DFT results

compound & space group & theory & remark & E$_{mix}$ (ref. ThSiSe and ThGeSe, both I4/mmm) [meV atom⁻¹] \\
\hline
Th4Si3GeSe4 & C2/m & DFT-PBEsol & doubtful: the cell and its end members may not have kept one structure & 1.738 \\